| formula | space group | method | remark | result | experiment |
|---|---|---|---|---|---|
| Nb₄GaSnC₂ | P6̄m2, #187 | r2SCAN meta-GGA | metallic, and in good metals electrons carry most of the heat | κ_e (Wiedemann–Franz, 300 K) 28 W/mK; B/G ratio 1.87; longitudinal sound velocity 6.18 km/s; S-wave velocity V_S 3.45 km/s; Debye sound velocity v_D 3.84 km/s; characteristic Debye temperature Θ 462 K; minimum lattice thermal conductivity 1.2 W/mK | - |
| Au6Ga2Al | C2/m | r2SCAN meta-GGA | - | reflectance at 450 nm 69 %; reflectance at 550 nm 74 %; reflectance at 633 nm 77 %; reflectance at 650 nm 77 % | - |
| VWSn | I4/mmm, #139 | r2SCAN+SOC | - | mean density of states in a window of roughly ±0.2 eV centred on E_F 0.857 states/eV per atom | - |
| 3C-SiC | - | DD-r2SCANH | - | calculated energy band gap 2.60 eV | band gap = 2.2 eV (β (cubic, diamond-type)) |